Within DFT-r2SCAN, Ta3InC2 [P6_3/mmc] is found to have a distance to the convex hull of 25 meV atom⁻¹, a cohesive energy per atom of 7.48 eV per atom, a DOS at the Fermi level of 0.11 per eV per atom, a γ_band of 1.50 mJ/(mol K²), a calculated density of 13.51 g/cm³ and a ΔE_f with SOC of -0.567 eV per atom.

FeNi2 [I4/mmm] was studied in DFT-r2SCAN, where its distance to the convex hull equals 50 meV atom⁻¹, its cohesive energy per atom equals 4.73 eV per atom, its DOS at the Fermi level equals 0.61 per eV per atom, its γ_band equals 4.32 mJ/(mol K²) and its calculated density equals 8.76 g/cm³. Experiment gives FeNi2 (awaruite, Pm-3m) a density of 8.1 g/cm³ (natural mineral, specific gravity, minor Co, S and SiO2).

Within PBEsol+DMFT, BaCaNi [P2_1/m] is found to have a Sommerfeld constant of 4.206 mJ/(mol K²).

Pd3Se2 [R32] was studied in PBEsol+DMFT, where its Sommerfeld constant equals 5.110 mJ/(mol K²).

VFe2Pt2 [C2/m] (+2% [010] uniaxial strain, lateral dimensions fixed) was studied in PBEsol+DMFT, where its Sommerfeld constant equals 59.10 mJ/(mol K²).

Y3Pd2Si3 [Cmcm] was studied in DFT-r2SCAN, where its C_v(50 K) equals 54.4 J/(mol K), its C_v(100 K) equals 120.8 J/(mol K), its C_v(200 K) equals 171.2 J/(mol K), its C_v(298 K) equals 185.6 J/(mol K), its C_v(600 K) equals 196.0 J/(mol K) and its C_v(1000 K) equals 198.4 J/(mol K).

Within r2SCAN+rVV10, SnSb (tin antimonide) [I4mm] is found to have a distance to the convex hull of 0.0 meV atom⁻¹, a cohesive energy per atom of 3.14 eV per atom, a DOS at the Fermi level of 0.31 per eV per atom, a γ_band of 1.46 mJ/(mol K²), a calculated density of 6.70 g/cm³ and a ΔE_f with SOC of -0.010 eV per atom. Measurements on SnSb (phase not stated) find a density of 6.94 g/cm³.

Within DFT-r2SCAN, TaNb5 [Cmmm] is found to have a distance to the convex hull of 2 meV atom⁻¹, a cohesive energy per atom of 6.69 eV per atom, a DOS at the Fermi level of 1.39 per eV per atom, a γ_band of 19.62 mJ/(mol K²), a calculated density of 9.91 g/cm³ and a ΔE_f with SOC of -0.001 eV per atom.